DFT results

Task: estimate the r2SCAN meta-GGA result for V2Pd8Al in C2/m.
Answer: E above hull 49 meV atom⁻¹, atomisation energy per atom 4.54 eV/atom, N(E_F) 0.74 per eV per atom, unrenormalized Sommerfeld coefficient γ_0 19.2 mJ/(mol K²) and ρ 10.14 g/cm³

Task: estimate the r2SCAN meta-GGA result for Ag8Au2Zn3 in No. 2.
Answer: E above hull 95 meV atom⁻¹, atomisation energy per atom 2.62 eV/atom, N(E_F) 0.28 per eV per atom, unrenormalized Sommerfeld coefficient γ_0 8.5 mJ/(mol K²), ρ 10.65 g/cm³ and DFT+SOC formation energy 0.007 eV/atom

Q: What does PBEsol+DMFT give for CoPtNiCuAl4 in No. 107?
A: The Sommerfeld coefficient is 19.112 mJ/(mol K²).

Q: What does PET-OMat, harmonic, on a structure that the potential relaxed and DFT didn't give for ZnRu2O5 in Pmn21?
A: The edge ratio ν_high/ν_low of the lowest-lying vibrational band gap predicted by an ML potential (1 for a gapless spectrum) is 1, the zero-point energy from a machine-learned potential is 69.9 meV atom⁻¹ and the S_vib (298 K, MLIP) is 137.6 J/(mol K).

Q: What does r2SCAN+rVV10 give for Sr4Bi3 in No. 220?
A: The E above hull is 22 meV atom⁻¹, the atomisation energy per atom is 3.30 eV/atom, the N(E_F) is 0.81 per eV per atom, the unrenormalized Sommerfeld coefficient γ_0 is 13.30 mJ/(mol K²), the ρ is 6.29 g/cm³ and the DFT+SOC formation energy is -1.113 eV/atom.

Task: estimate the r2SCAN meta-GGA result for Mg2Ni3Si5 in No. 36.
Answer: E above hull 85 meV atom⁻¹, atomisation energy per atom 4.36 eV/atom, N(E_F) 0.25 per eV per atom, unrenormalized Sommerfeld coefficient γ_0 6.0 mJ/(mol K²) and ρ 4.50 g/cm³

Task: estimate the a learned potential, harmonic, at constant volume, without any electrons' part, on a structure that the potential relaxed and DFT didn't result for Y7FeAl24O48 in No. 5 (element: Fe).
Answer: harmonic phonon heat capacity at 298 K calculated with a machine-learned potential 1336 J/(mol K)

Task: estimate the PBEsol+DMFT result for TiPd2 in No. 139.
Answer: Sommerfeld coefficient 5.199 mJ/(mol K²)

Task: estimate the r2SCAN+rVV10 result for Li20Nb20O60 glass (remark: a learned potential made the glass).
Answer: phonon entropy at 300 K 2.25 k_B per atom and ZPE 71.9 meV atom⁻¹

Q: What does PET-OMAD-S (machine-learned potential) give for AlRhF6 in No. 148?
A: The average linear thermal expansion coefficient at 300 K is 14.80 ppm/K, the α_⊥c(300 K) is 21.23 ppm/K, the linear thermal expansion coefficient parallel to the c axis at 300 K is 1.938 ppm/K, the overall Grueneisen parameter (T = 300 K) is 0.695, the isobaric heat capacity C_p at T = 300 K is 156.72 J/(mol K) and the entropy at 298.15 K is 151.28 J/(mol K).

Q: What does r2SCAN meta-GGA give for amorphous Ta50Ir50 (remark: a learned potential made the glass; some cells are partly ordered)?
A: The N(E_F) is 0.61 per eV per atom and the Sommerfeld constant from the bare density of states is 1.7 ×10⁻⁴ k_B/K per atom.

Task: estimate the r2SCAN meta-GGA result for Ni6PtB3 in No. 11.
Answer: E above hull 77 meV atom⁻¹, atomisation energy per atom 5.41 eV/atom, N(E_F) 0.49 per eV per atom, unrenormalized Sommerfeld coefficient γ_0 11.6 mJ/(mol K²), ρ 9.80 g/cm³ and DFT+SOC formation energy -0.193 eV/atom

Task: estimate the r2SCAN+rVV10 result for CsYbS2 in No. 166.
Answer: vibrational entropy at 50 K 23.6 J/(mol K), vibrational entropy at 100 K 60.0 J/(mol K), vibrational entropy at 200 K 115.6 J/(mol K), vibrational entropy at 298 K 152.4 J/(mol K), vibrational entropy at 600 K 220.4 J/(mol K) and vibrational entropy at 1000 K 270.8 J/(mol K)

Q: What does r2SCAN meta-GGA give for V2Ni9Zn in No. 123?
A: The E above hull is 4 meV atom⁻¹, the atomisation energy per atom is 4.60 eV/atom, the N(E_F) is 0.21 per eV per atom, the unrenormalized Sommerfeld coefficient γ_0 is 6.0 mJ/(mol K²) and the ρ is 8.85 g/cm³.

Q: What does PBEsol+DMFT give for VZr2CN2 in No. 44?
A: The Sommerfeld coefficient is 14.028 mJ/(mol K²).

Q: What does r2SCAN+rVV10 give for BaAg2SiSe2S2 in No. 5?
A: The constant-volume heat capacity (Cv, 50 K) is 82.4 J/(mol K), the constant-volume heat capacity (Cv, 100 K) is 132.0 J/(mol K), the constant-volume heat capacity (Cv, 200 K) is 170.4 J/(mol K), the constant-volume heat capacity (Cv, 298 K) is 184.0 J/(mol K), the constant-volume heat capacity (Cv, 600 K) is 195.2 J/(mol K) and the constant-volume heat capacity (Cv, 1000 K) is 197.6 J/(mol K).

Q: What does r2SCAN meta-GGA give for Y2TiPt4Ge3 in P-4m2?
A: The E above hull is 88 meV atom⁻¹, the atomisation energy per atom is 5.74 eV/atom, the N(E_F) is 0.75 per eV per atom, the unrenormalized Sommerfeld coefficient γ_0 is 17.7 mJ/(mol K²), the ρ is 11.05 g/cm³ and the DFT+SOC formation energy is -1.006 eV/atom.

Task: estimate the r2SCAN meta-GGA result for Hf5FeSn3 in No. 193.
Answer: E above hull 34 meV atom⁻¹, atomisation energy per atom 5.51 eV/atom, N(E_F) 0.57 per eV per atom, unrenormalized Sommerfeld coefficient γ_0 12.06 mJ/(mol K²), ρ 11.78 g/cm³ and DFT+SOC formation energy -0.373 eV/atom

Q: What does PBEsol+DMFT give for a film with its surfaces parallel to the (10-10) planes of WRu5 (~8 Å thick ({11-20} of the parent hexagonal lattice), outermost Ru replaced by Ir)?
A: The Sommerfeld coefficient is 18.024 mJ/(mol K²).

Task: estimate the r2SCAN meta-GGA result for AgCrSnSe4 in No. 74.
Answer: vibrational entropy at 50 K 34.3 J/(mol K), vibrational entropy at 100 K 97.3 J/(mol K), vibrational entropy at 200 K 195.3 J/(mol K), vibrational entropy at 298 K 259.7 J/(mol K), vibrational entropy at 600 K 378.7 J/(mol K) and vibrational entropy at 1000 K 467.6 J/(mol K)

Q: What does r2SCAN meta-GGA give for CsAg2HgF8 in No. 2?
A: The E above hull is 70 meV atom⁻¹, the atomisation energy per atom is 2.79 eV/atom, the N(E_F) is 0.43 per eV per atom, the unrenormalized Sommerfeld coefficient γ_0 is 12.2 mJ/(mol K²), the ρ is 5.47 g/cm³ and the DFT+SOC formation energy is -1.632 eV/atom.

Task: estimate the r2SCAN meta-GGA result for La2ScZn3 in P63/mmc.
Answer: E above hull 88 meV atom⁻¹, atomisation energy per atom 2.98 eV/atom, N(E_F) 0.91 per eV per atom, unrenormalized Sommerfeld coefficient γ_0 12.84 mJ/(mol K²) and ρ 6.25 g/cm³

Q: What does r2SCAN meta-GGA give for SrCo2Ga in No. 194?
A: The E above hull is 116 meV atom⁻¹, the atomisation energy per atom is 3.66 eV/atom, the N(E_F) is 0.34 per eV per atom, the unrenormalized Sommerfeld coefficient γ_0 is 3.24 mJ/(mol K²) and the ρ is 5.62 g/cm³.

Q: What does r2SCAN meta-GGA give for ScHfZrIn in No. 129?
A: The E above hull is 71 meV atom⁻¹, the atomisation energy per atom is 4.86 eV/atom, the N(E_F) is 0.88 per eV per atom, the unrenormalized Sommerfeld coefficient γ_0 is 8.28 mJ/(mol K²), the ρ is 7.96 g/cm³ and the DFT+SOC formation energy is -0.245 eV/atom.